Simulation summary

[DFT (r2SCAN)] Y3AlC3 [Pmma, no. 51]: square root of the mean-square Fermi velocity = 0.50 ×10⁶ m/s, electron–phonon coupling-weighted log-average phonon energy ħω_log = 27 meV, λ-weighted rms phonon frequency √⟨ω²⟩ = 43 meV, electron-phonon coupling constant λ times mean square phonon energy = 630 meV², λ-weighted median phonon energy = 26 meV, high-energy cut-off of the phonon spectrum = 190 meV
[DFT (r2SCAN)] Sc2ZrN3 [Immm, no. 71]: square root of the mean-square Fermi velocity = 0.86 ×10⁶ m/s, electron–phonon coupling-weighted log-average phonon energy ħω_log = 45 meV, λ-weighted rms phonon frequency √⟨ω²⟩ = 51 meV, electron-phonon coupling constant λ times mean square phonon energy = 890 meV², λ-weighted median phonon energy = 56 meV, high-energy cut-off of the phonon spectrum = 76 meV